DFT results

Calculations on Sc2WN4 in Fddd, orthorhombic with PET-MAD-S 1.6+D3(BJ) (machine-learned potential) yield a unit cell volume of 720.3 Å³ and a number of formula units Z of 8. With DFT (r2SCAN), we obtain for Ac2Mn2O7 in Cmcm, orthorhombic a unit cell volume (Z = 4) of 542.5 Å³. Calculations on Zr3C4 in Immm with SOGGA11 yield a unit cell volume of 171.6 Å³ and a number of formula units Z of 2. With DFT (PBEsol), we obtain for Hf2Ge3SiN8 in R-3m, rhombohedral a unit cell volume (hexagonal axes) of 451.6 Å³, a number of atoms in the cell of 42 and a volume per atom of 10.75 Å³. Calculations on Pd8ZnSb2 in R-3c, rhombohedral with DFT (r2SCAN) yield a unit cell volume (hexagonal axes) of 2115 Å³ and a number of atoms in the cell of 132. Calculations on B2 GaRu in Pm-3m with DFT (PBEsol) yield a unit cell volume (2 atoms) of 26.74 Å³. With SevenNet-0 (machine-learned potential), we obtain for Mg2Zn3S3Se2 in R3m, rhombohedral a unit cell volume (hexagonal axes, 30 atoms) of 681.9 Å³. Calculations on PbSiC2 in Pmm2, orthorhombic with DFT (LDA) yield a unit cell volume (4 atoms) of 59.14 Å³. With DFT (r2SCAN), we obtain for AlAsO4 in I41md, tetragonal a unit cell volume of 215.0 Å³, a number of formula units Z of 4 and a volume per atom of 8.960 Å³. With DFT (PBE), we obtain for BaI8 in P2/m, monoclinic a unit cell volume (Z = 2) of 3440 Å³. Calculations on B2 AuZn in Pm-3m, cubic with MACE-MPA-0 (machine-learned potential) yield a unit cell volume of 32.31 Å³, a number of formula units Z of 1 and a volume per atom of 16.16 Å³. With PBE+U, we obtain for NiCr2S2O10 in P-1 a unit cell volume (Z = 1) of 178.4 Å³. Calculations on Ni2FeMo in P4/mmm with PET-OMat-S (machine-learned potential) yield a unit cell volume of 48.95 Å³ and a number of atoms in the cell of 4. Calculations on Ga2TeSe in P63mc, hexagonal with rev-vdW-DF2 yield a unit cell volume of 223.1 Å³, a number of atoms in the cell of 8 and a volume per atom of 27.89 Å³. Calculations on A-site-ordered perovskite EuCu3Mn4O12 with r²SCAN+U yield a unit cell volume of 384.0 Å³ and a number of formula units Z of 2. With MACE-MPA-0 (machine-learned potential), we obtain for MnCrAl6 in P4/mmm, tetragonal a unit cell volume of 111.8 Å³ and a number of atoms in the cell of 8. With DFT (r2SCAN), we obtain for HgHfCl6 in R-3, rhombohedral a unit cell volume (hexagonal axes, Z = 3) of 616.6 Å³. With DFT (r2SCAN), we obtain for LuAg3O6 in P3121, trigonal a unit cell volume of 396.0 Å³ and a number of formula units Z of 3. With DFT (PBEsol), we obtain for Ba2ScAuO6 in Fm-3m a unit cell volume of 538.0 Å³ and a number of atoms in the cell of 40. With DFT (r2SCAN), we obtain for Rb2ZrO3 in Cmcm a unit cell volume (24 atoms) of 507.8 Å³. Calculations on Nb4MoSi in Cmmm, orthorhombic with HISS yield a unit cell volume (12 atoms) of 198.9 Å³. Calculations on Re3Si in Pm-3n with DFT (PBEsol) yield a unit cell volume (8 atoms) of 112.5 Å³. With PBEsol+D3, we obtain for RbNaZn2P2 in P-3m1, trigonal a unit cell volume (6 atoms) of 131.5 Å³. Calculations on SnSiSe4 in P2, monoclinic with PBE+D3 yield a unit cell volume (18 atoms) of 521.0 Å³. With r²SCAN+rVV10, we obtain for SrMnO2 in P4/mmm, tetragonal a unit cell volume (4 atoms) of 53.24 Å³ and a volume per atom of 13.31 Å³. Calculations on Ge2N2O in Cmc21 with DFT (PBE) yield a unit cell volume of 285.2 Å³ and a number of formula units Z of 4. Calculations on Ca3N2 in P-3m1, trigonal with r²SCAN+rVV10 yield a unit cell volume (Z = 1) of 84.56 Å³. With DFT (PBEsol), we obtain for kesterite Cu2ZnSnSe4 a unit cell volume (Z = 2) of 363.4 Å³. With DFT (PBE), we obtain for V6PtPd in P4/mmm a unit cell volume (8 atoms) of 111.3 Å³. With r²SCAN+rVV10, we obtain for In2BrCl2 in P4/mmm a unit cell volume (5 atoms) of 156.8 Å³. With hybrid DFT (HSE06), we obtain for CdO in R3m, rhombohedral a unit cell volume (hexagonal axes) of 489.7 Å³, a number of atoms in the cell of 30 and a volume per atom of 16.32 Å³. With DFT (r2SCAN), we obtain for NaPtHg in F-43m, cubic a unit cell volume of 270.4 Å³ and a number of atoms in the cell of 12.